Calculated properties

Cu3Au3Zn2 (space group Immm) by DFT (r2SCAN) -> E_above_hull 21 meV atom⁻¹, energy of cohesion 3.23 eV per atom, electronic density of states at the Fermi level N(E_F) 0.23 per eV per atom, unrenormalised electronic heat capacity coefficient 4.32 mJ/(mol K²), crystal density 13.23 g/cm^3, SOC-corrected formation energy -0.130 eV per atom
Hf3Pd (space group Cmcm) by DFT (r2SCAN) -> E_above_hull 59 meV atom⁻¹, energy of cohesion 6.12 eV per atom, electronic density of states at the Fermi level N(E_F) 0.91 per eV per atom, unrenormalised electronic heat capacity coefficient 8.60 mJ/(mol K²), crystal density 13.02 g/cm^3, SOC-corrected formation energy -0.328 eV per atom
BiGeSbO6 (space group P312) by DFT (r2SCAN) -> phonon contribution to the entropy (T = 50 K) 15.3 J/(mol K), phonon contribution to the entropy (T = 100 K) 47.7 J/(mol K), phonon contribution to the entropy (T = 200 K) 115.2 J/(mol K), phonon contribution to the entropy (T = 298 K) 175.5 J/(mol K), phonon contribution to the entropy (T = 600 K) 307.8 J/(mol K), phonon contribution to the entropy (T = 1000 K) 416.7 J/(mol K)
YCu3Rh4O12 (space group Im-3) by r2SCAN+U -> E_above_hull 44 meV atom⁻¹, electronic density of states at the Fermi level N(E_F) 0.17 per eV per atom, unrenormalised electronic heat capacity coefficient 8.0 mJ/(mol K²), crystal density 7.13 g/cm^3